Calculated properties

SrSiF6 [R-3m] | r2SCAN | net moment per formula unit: 0.00 μB
PtSnS [P213] | HSE06 | total magnetization per formula unit: 0.00 μB
Li5YS4 [Immm] | r2SCAN | total spin moment per formula unit: 0.00 μB
SmBi2O4Br [P4/mmm] | PBEsol+SOC (remark: other calculations of this phase find no net moment) | magnetic moment: 4.95 μB per formula unit
Nb3Os [Fm-3m] | r2SCAN | magnetic moment: 0.00 μB/formula unit
Sr3Ca3Sc2Ir2O12 [R32] | r2SCAN | magnetic moment per formula unit: 0.00 μB
beta-CrPO4 [Cmcm] | r2SCAN+U+rVV10 | magnetic moment: 0.00 μB per formula unit
ReMn5Pt2 [P4/mmm] | PBEsol (remark: another spin order may be lower) | total magnetic moment per formula unit: 3.34 μB
Ni2MnTaO6 [R3] | OFR2 (remark: another spin order may be lower) | magnetic moment per formula unit: 4.0 μB
CaMgGaSiAs [P3m1] | r2SCAN | net moment: 0.00 μB/formula unit
AgInSn [F-43m] | r2SCAN | magnetic moment per formula unit: 0.00 μB
FeCoB2 [Pmc21] | LDA (remark: other calculations of this phase find no net moment) | magnetic moment: 0.89 μB per formula unit